Simulation summary

Crystal	Space group	Functional	Remark	Result
GaCu3S4	I-42m, no. 121	r2SCAN+rVV10	-	net moment per formula unit 0.00 μB
VTaSe5	I4mm, no. 107	SCAN	another spin order may be lower	magnetic moment per formula unit 0.82 μB
Cu3Ni5K	P3, no. 143	r²SCAN	the magnetic order is undecided	net magnetic moment 3.39 μB/formula unit
Ti4La3N8	I4/mmm, no. 139	r²SCAN	-	net moment 0.00 μB per formula unit
Y2Cr3Sn5	Amm2	r²SCAN	the magnetic order is undecided	total spin moment 3.63 μB/formula unit
Al4CuGe4P7	F-43m, no. 216	r2SCAN+rVV10	-	net magnetic moment 0.00 μB/formula unit
Ni2Pt7	P-31m, no. 162	PBEsol+SOC	other calculations of this phase find no net moment	total spin moment per formula unit 2.86 μB
NiInCl3	P4/mbm	r2SCAN+U+rVV10	-	magnetic moment per formula unit 0.00 μB
CsNb2O6H	Cc, no. 9	r²SCAN	-	total spin moment 0.00 μB per formula unit
Mo2Ta3C4	P-3m1, no. 164	r²SCAN	-	magnetic moment 0.00 μB per formula unit
PrCs3O3	C2/m, no. 12	r2SCAN0	4f moments left out	total magnetic moment 0.00 μB/formula unit
Fe3Co4	I4/mmm	r²SCAN	-	net moment 16.01 μB/formula unit
SiO2	I4/mcm, no. 140	r2SCAN+rVV10	-	magnetic moment 0.00 μB/formula unit
Sc2Si	Fm-3m, no. 225	GGA-PBE	-	total magnetic moment 0.00 μB per formula unit
CsRbAgAu	F-43m	r²SCAN	-	total magnetic moment 0.00 μB per formula unit
Rb9K28Cl37	P-4m2	r2SCAN+rVV10	-	magnetic moment 0.00 μB per formula unit